First-principles data

Ba2TiOF6 (Cc); r²SCAN; number of 5p electrons per barium atom in filled states 5.9; barycentre of the filled part of the Ba 5p band referenced to the valence band edge Ev -9.02 eV; number of 3d electrons per titanium atom in filled states 1.9; barycentre of the filled part of the Ti 3d band referenced to the valence band edge Ev -2.87 eV; number of 2p electrons per oxygen atom in filled states 4.9; barycentre of the filled part of the O 2p band referenced to the valence band edge Ev -0.92 eV
tetragonal AmTe2O5Br (I4/mmm, no. 139); r2SCAN+rVV10; number of 5p electrons per tellurium atom in filled states 1.9; barycentre of the filled part of the Te 5p band referenced to the valence band edge Ev -5.82 eV; number of 4p electrons per bromine atom in filled states 5.6; barycentre of the filled part of the Br 4p band referenced to the valence band edge Ev -2.18 eV; number of 2p electrons per oxygen atom in filled states 4.8; barycentre of the filled part of the O 2p band referenced to the valence band edge Ev -4.31 eV
CsRb2CuO2 (I4/mmm); r2SCAN+rVV10; number of 2p electrons per oxygen atom in filled states 5.3; barycentre of the filled part of the O 2p band referenced to the valence band edge Ev -2.31 eV
triclinic C7H14ClNS2Sn (P-1, no. 2); r2SCAN+rVV10; number of 5p electrons per tin atom in filled states 1.5; barycentre of the filled part of the Sn 5p band referenced to the valence band edge Ev -2.79 eV; number of 2p electrons per carbon atom in filled states 3.0; barycentre of the filled part of the C 2p band referenced to the valence band edge Ev -4.43 eV; number of 3p electrons per sulfur atom in filled states 4.3; barycentre of the filled part of the S 3p band referenced to the valence band edge Ev -1.76 eV
hexagonal Cr3GeC2 (P63/mmc, no. 194); r²SCAN; number of 2p electrons per carbon atom in filled states 3.3; carbon 2p band centre (filled states only, Fermi level at zero) -4.27 eV
monoclinic Ba2ScTaS6 (P21/c, no. 14); r²SCAN; number of 5p electrons per barium atom in filled states 6.0; barycentre of the filled part of the Ba 5p band referenced to the valence band edge Ev -11.98 eV; number of 3d electrons per scandium atom in filled states 1.7; number of 5d electrons per tantalum atom in filled states 3.5; number of 3p electrons per sulfur atom in filled states 4.9; barycentre of the filled part of the S 3p band referenced to the valence band edge Ev -2.03 eV
triclinic C13H9CdN5S5 (P-1, no. 2); r2SCAN+rVV10; number of 4d electrons per cadmium atom in filled states 10; barycentre of the filled part of the Cd 4d band referenced to the valence band edge Ev -6.97 eV; number of 2p electrons per carbon atom in filled states 2.6; barycentre of the filled part of the C 2p band referenced to the valence band edge Ev -4.96 eV; number of 2p electrons per nitrogen atom in filled states 3.7; barycentre of the filled part of the N 2p band referenced to the valence band edge Ev -3.98 eV
Pr4O4(AsO4)Br (P42/m); r²SCAN; number of 2p electrons per oxygen atom in filled states 4.9; barycentre of the filled part of the O 2p band referenced to the valence band edge Ev -1.62 eV; number of 4p electrons per bromine atom in filled states 5.5; barycentre of the filled part of the Br 4p band referenced to the valence band edge Ev -1.33 eV